Calculated properties

C₄H₆Cl₄N₂Te [P1̄, #2] was studied in r2SCAN+rVV10 shifted to the HSE06 gap, where its onset of direct absorption at 1 per μm equals 4.38 eV, its computed onset above band gap equals 0.15 eV, its onset of direct absorption at 10 per μm equals 4.47 eV, its direct absorption at 589 nm equals 0.00 per μm and its efficiency of an ideal solar cell 0.5 μm thick by direct absorption equals 0.0 %.
MnPtAu6 [C2/m] was studied in r2SCAN, where its site moments (Mn) equals 4.33 μB and its site moments (Pt) equals -0.03 μB.
Within HSE06, Ba₂CaCu₂ZnO₆ [P4/mmm, #123] is found to have a computed least direct gap of 2.58 eV.
RbBiO₂ [C2/c, #15] was studied in r2SCAN, where its electron density of states mass equals 1.0 m_e, its effective density of conduction states at 300 K equals 2.6e+19 per cm³, its distance to the next conduction band equals 1.27 eV, its hole mass equals 1.9 m_e, its hole density of states mass equals 2.5 m_e and its effective density of valence states at 300 K equals 9.7e+19 per cm³.
Within HSE06, the neutral point defect V_S (4-fold site) in MgMnBi₂S₄Cl₂ [C2/m, #12] (periodic cell with 30 atoms) (remark: not the ground state) is found to have a computed widest gap near the Fermi level of 1.598 eV, a computed gap between filled and empty levels of 1.598 eV, a net spin moment of the cell of 15 μB and a largest spin moment on one atom of 4.535 μB.
LaSeCl [Pmmn] was studied in DD-RSH-CAM, where its computed band gap equals 3.8 eV.
Pt₃Al₇ [Im3̄m, #229] was studied in r2SCAN, where its bulk modulus equals 139 GPa.
Ta₄CoSi [I422, #97] (uniaxial strain ∥ [110]: +1.6%, transverse dimensions constant) was studied in HSE06, where its lowest optical phonon at the zone centre (negative if imaginary) equals 81.75 cm⁻¹.
Within r2SCAN, SrCuAuSi₂ [I4̄m2, #119] is found to have a mean interband ε2 from 800 to 2500 nm of 17.
Within SevenNet-0 (machine-learned potential), Nb₂CuCS₂ [P3m1, #156] (under 2.5 GPa pressure) is found to have a lowest optical phonon at the zone centre (negative if imaginary) of 75.50 cm⁻¹.
Within GW (G0W0@r2SCAN), COS [R3m, #160] (under 1.5 GPa pressure) is found to have a computed smallest direct gap of 8.456 eV.
Within r2SCAN with HSE06's shift, amorphous Zn₀.₃₆In₀.₃₂Sn₀.₃₂O₁.₄₈ (remark: a learned potential made the glass) is found to have a refractive index at 633 nm of 2.130.
Within PBEsol, the point defect Se_O (site 2 of 2) in a sheet of Co₂TeO₃Cl₂ (1/12 substitution) is found to have a lattice constant a of 4.984 Å, a lattice constant b of 6.535 Å, a height between the outermost atoms of 8.288 Å, a mean distance from the doped site to its 3 nearest neighbours of 2.449 Å and a change in area per atom of 3.294 %.
Within r2SCAN+SOC, conduction-band electrons in AgHg₂BSe₄ [I4̄, #82] (remark: The undoped crystal's own electrons and holes change the coefficient by 10 μV/K or more up to 10¹⁸ per cm³ at 600 K and up to 10¹⁹ at 900 K, and the second set's often at heavier doping and lower temperature too. Those values hang on the gap, and on giving electrons and holes the same relaxation time. r2SCAN usually makes a gap too narrow. HSE06 gives these bands a gap of 0.59 eV) is found to have a highest power factor over relaxation time (with a coefficient of at least 100 microvolt per K, 600 K) of 2.0 ×10¹⁰ W/(m K² s).
hexagonal Mg(101̄0)/cubic BeSe(110) was studied in r2SCAN+rVV10 with HSE06 band edges (remark: this method failed a lab check: a barrier's change between two metals on one substrate), where its electron barrier equals 1.26 eV and its hole barrier equals 2.08 eV.
Within r2SCAN, LiNi₄Sb₁₂ [Im3̄, #204] is found to have a volume of 23 Å³ per atom.
CoCr₂SeS₃ [Imm2, #44] (300 K) was studied in r2SCAN, where its frequency below which heat is carried (50%) equals 55 cm-1 and its frequency below which heat is carried (90%) equals 107 cm-1.
Within r2SCAN, Cs₄BaSr₃Bi₄ [I4̄2m, #121] (biaxial ε∥ = -0.8%, (001) plane) is found to have an energy relative to the unstrained cell of 0.457 meV/atom and a mean in-plane stress, positive in tension of -0.178 GPa.
Within r2SCAN, Ba₂MgPoO₆ [Fm3̄m, #225] is found to have an energy above hull of 0.0 meV/atom, a cohesive energy of 4.79 eV/atom, a density of 7.03 g/cm³ and a formation energy with spin-orbit coupling of -2.216 eV/atom.
Y12Cu6In [Im-3] was studied in r2SCAN, where its nearest neighbours (Cu–Cu) equals 2.42 Å, its nearest neighbours (Y–Cu) equals 2.73 Å and its nearest neighbours (Y–In) equals 3.49 Å.
Within r2SCAN, Fe₁₅Ni [Pm3̄m, #221] is found to have an electrons per atom (filled shells, Fe 3d) of 6.8, a band centre from the Fermi level (filled shells, Fe 3d) of -2.38 eV, an electrons per atom (filled shells, Ni 3d) of 8.7 and a band centre from the Fermi level (filled shells, Ni 3d) of -2.88 eV.
Within HSE06, Y₂Te₃ [C2/m, #12] is found to have a computed band gap of 1.1 eV.
Within r2SCAN, MoMn₈Ru₃ [P3m1, #156] is found to have a resistivity times mean free path along worst axis of 53.2 ×10⁻¹⁶ Ω m².
Conduction-band electrons in Y₃CuGeSe₇ [P6₃, #173] was studied in r2SCAN+SOC, where its highest power factor over relaxation time (300 K) equals 6.0 ×10¹⁰ W/(m K² s), its highest power factor over relaxation time (600 K) equals 15 ×10¹⁰ W/(m K² s) and its highest power factor over relaxation time (900 K) equals 22 ×10¹⁰ W/(m K² s).